First-principles data

MgCu4In [No. 216]; r²SCAN; 50 K vibrational entropy: 21.0 J/(mol K); 100 K vibrational entropy: 71.4 J/(mol K); 200 K vibrational entropy: 153.6 J/(mol K); 298 K vibrational entropy: 208.8 J/(mol K); 600 K vibrational entropy: 310.2 J/(mol K); 1000 K vibrational entropy: 385.8 J/(mol K)
RuCo2Al, (110)-oriented film, thickness ≈ 8 Å; PBEsol+DMFT; electronic specific heat coefficient C_el/T: 83.76 mJ/(mol K²)
3R-NbS2; PBEsol+DMFT; electronic specific heat coefficient C_el/T: 7.428 mJ/(mol K²); vs experimental value: NbS2 (2H, P63/mmc): Sommerfeld coefficient 18 mJ/(mol K²) (approximate value)
Sc5Ge3 [No. 193]; r²SCAN; isobaric heat capacity at 300 K: 192.0 J/(mol K); mass-specific heat capacity at 300 K: 0.434 kJ/(kg K); electronic contribution to the heat capacity: 3.2 J/(mol K)
W2Mo2CrC5 [Pm], Amm2 order with 25% unlike pairs; PBEsol+DMFT; electronic specific heat coefficient C_el/T: 5.01 mJ/(mol K²)
NiPd4Al5 [No. 123]; r²SCAN; distance to the convex hull: 37 meV per atom; cohesive energy per atom: 4.74 eV/atom; total density of states (TDOS) at E_F: 0.31 per eV per atom; bare electronic specific heat coefficient γ: 7.4 mJ/(mol K²); density: 7.49 g/cc
La2LuSi2 [No. 127]; r²SCAN; distance to the convex hull: 0.0 meV per atom; cohesive energy per atom: 5.06 eV/atom; total density of states (TDOS) at E_F: 0.72 per eV per atom; bare electronic specific heat coefficient γ: 8.50 mJ/(mol K²); density: 6.42 g/cc
Pd3AgGe [P4/nmm]; PET-MAD, harmonic, at constant volume, on a structure that the potential relaxed and DFT didn't; harmonic heat capacity at 298 K by a learned potential: 119.5 J/(mol K)
Ca2Cu3P4 [Ibam]; r²SCAN; distance to the convex hull: 0.0 meV per atom; cohesive energy per atom: 4.00 eV/atom; total density of states (TDOS) at E_F: 0.19 per eV per atom; bare electronic specific heat coefficient γ: 4.14 mJ/(mol K²); density: 4.36 g/cc
Ca5Al2Bi6 [Pbam]; r2SCAN+rVV10; distance to the convex hull: 0.0 meV per atom; cohesive energy per atom: 3.36 eV/atom; total density of states (TDOS) at E_F: 0.18 per eV per atom; bare electronic specific heat coefficient γ: 5.5 mJ/(mol K²); density: 6.31 g/cc; formation energy with SOC: -0.746 eV/atom
Zr3Rh4Ge2Si2 [Immm]; r²SCAN; distance to the convex hull: 0.0 meV per atom; cohesive energy per atom: 6.12 eV/atom; total density of states (TDOS) at E_F: 0.48 per eV per atom; bare electronic specific heat coefficient γ: 12.5 mJ/(mol K²); density: 8.37 g/cc
RuIr2Co (100) [No. 139], film thickness 3.7 Å; PBEsol+DMFT; electronic specific heat coefficient C_el/T: 33.816 mJ/(mol K²)
TaSiBi [No. 129]; GGA-PBEsol; lowest optical-branch frequency at the BZ center (negative for an imaginary mode): 74.59 1/cm; linear CTE α_avg (300 K): 8.921 ppm/K; average Grüneisen parameter at 300 K: 1.690; Cp (300 K): 70.95 J/(mol K); S(298.15 K): 98.91 J/(mol K)
Ta2NbSe6 [C2/m]; r2SCAN+rVV10; distance to the convex hull: 23 meV per atom; cohesive energy per atom: 5.35 eV/atom; total density of states (TDOS) at E_F: 0.41 per eV per atom; bare electronic specific heat coefficient γ: 8.73 mJ/(mol K²); density: 7.56 g/cc; formation energy with SOC: -0.938 eV/atom
Sr5Co [No. 62]; r²SCAN; distance to the convex hull: 180 meV per atom; cohesive energy per atom: 2.10 eV/atom; total density of states (TDOS) at E_F: 0.77 per eV per atom; bare electronic specific heat coefficient γ: 10.86 mJ/(mol K²); density: 2.94 g/cc
CaZnGa6 [P4/mmm]; r²SCAN; distance to the convex hull: 19 meV per atom; cohesive energy per atom: 2.83 eV/atom; total density of states (TDOS) at E_F: 0.22 per eV per atom; bare electronic specific heat coefficient γ: 4.16 mJ/(mol K²); density: 5.68 g/cc